First-principles data

## Pb₄SnSe₃Te₂ in #160
PBE results
cell volume V (hexagonal axes): 950.7 Å³
number of formula units Z: 3
volume per atom: 31.69 Å³

## Hf₂ZrSe₃Te₃ in #8
PBE+D3(BJ) results
cell volume V (Z = 2): 483.2 Å³

## Li2Co3B2 in Pbam
r2SCAN results
unit cell volume (Z = 2): 125.4 Å³
volume per atom: 8.960 Å³

## CoV3O6 in P1
r2SCAN+U results
unit cell volume: 101.0 Å³
number of formula units Z: 1

## Mn₁₆Cr₇RhO₃₂ in #2
HSE06 results
unit-cell volume (Z = 1): 611.0 Å³

## GaBiTe4 in P2/m
PBE+D3(BJ) results
conventional cell volume (6 atoms): 178.1 Å³
volume per atom: 29.68 Å³

## Ag₂MgGeS₄ in #121
PBEsol results
conventional cell volume: 296.4 Å³
number of formula units Z: 2

## Sr4Sn3VO12 in P21/c
r2SCAN+U results
cell volume V (40 atoms): 513.6 Å³
volume per atom: 12.84 Å³

## orthorhombic CsPbBr₃
SevenNet-0+D3(BJ) (machine-learned potential) results
conventional cell volume (20 atoms): 751.3 Å³

## NaAsP2O7 in P1
r2SCAN results
unit cell volume (11 atoms): 138.4 Å³

## dhcp Al
r2SCAN results
conventional cell volume (4 atoms): 63.63 Å³

## Y5CuGa4 in P4/mmm
PET-OMAD-S (machine-learned potential) results
volume of the unit cell: 216.0 Å³
number of atoms in the cell: 10

## BaZr(PO4)2 in P-3m1
r2SCAN results
cell volume V (Z = 1): 181.7 Å³

## Sc2RuHg in P4/mmm
r2SCAN results
unit cell volume: 75.44 Å³
number of atoms in the cell: 4

## MgB₁₂H₉ in #5
r2SCAN results
unit cell volume (88 atoms): 1045 Å³

## Tl₂SnS₃ in #12
HSE06+D3 results
cell volume V: 628.8 Å³
number of atoms in the cell: 24
volume per atom: 26.20 Å³

## Sr₃Ni₄As₄ in #71
r2SCAN results
conventional cell volume (22 atoms): 426.6 Å³

## W₂S in #129
BEEF-vdW results
unit cell volume (Z = 2): 102.2 Å³

## IrSn₂ in #225
PET-MAD-S 1.6 (machine-learned potential) results
cell volume V (Z = 4): 258.8 Å³

## RuMo in #166
MACE-MPA-0 (machine-learned potential) results
volume of the conventional unit cell (hexagonal axes): 89.59 Å³
number of atoms in the cell: 6

## CaMnNiO₄ in #59
PBE+U results
cell volume: 334.0 Å³
number of formula units Z: 4
volume per atom: 11.93 Å³

## Zr₂AgGa in #123
r2SCAN results
cell volume (4 atoms): 76.44 Å³

## SrMgAg₅ in #119
revTPSS results
unit cell volume (14 atoms): 281.7 Å³

## Ge₄Si₃C₃ in #160
GFN1-xTB (tight binding) results
cell volume (hexagonal axes, 30 atoms): 508.4 Å³

## Y₆In₂CN in #123
OFR2 results
conventional cell volume: 225.0 Å³
number of atoms in the cell: 10
volume per atom: 22.50 Å³

## MgGaOSCl in #164
r2SCAN+rVV10 results
volume of the conventional unit cell (Z = 2): 176.9 Å³
volume per atom: 17.69 Å³

## LaRh3 in R-3m
PET-OMat-S (machine-learned potential) results
unit cell volume (hexagonal axes): 662.6 Å³
number of formula units Z: 9
volume per atom: 18.41 Å³

## CsRbTeF₆ in #143
PBEsol results
cell volume V (9 atoms): 169.3 Å³

## Ti₂NF₂Cl in #47
PET-OMAD-S (machine-learned potential) results
conventional cell volume (6 atoms): 79.21 Å³
volume per atom: 13.20 Å³

## Ba2YTaO6 in Fm-3m
PBE results
volume of the conventional unit cell (Z = 4): 616.4 Å³

## MnFe₂Pd in #71
r2SCAN results
conventional cell volume (Z = 2): 108.2 Å³

## Ba4HfO6 in R-3c
r2SCANh results
unit-cell volume (hexagonal axes, Z = 6): 1203 Å³
volume per atom: 18.22 Å³